Calculated properties

crystal; space group; system; theory; E_b^exc of the direct-exciton ground state [eV]; excitation energy of the lowest-lying bright excitonic state [eV]; refractive index at 589 nm including excitonic effects
monoclinic C6H3F3; C2/c; at p = 1 GPa; HSE06+BSE; 2.539; 3.847; 1.761
trigonal BaZrSb2O8; P-3m1; -; HSE06+BSE; 1.046; 3.458; 1.973